{"compound": "ScGeTe3", "space_group": "P2_1/m", "method": "r²SCAN+rVV10", "bulk modulus B0 [GPa]": 30}
{"compound": "rock salt BaTe", "space_group": "Fm-3m", "method": "r²SCAN+rVV10", "calculated minimum direct band gap [eV]": 2.27}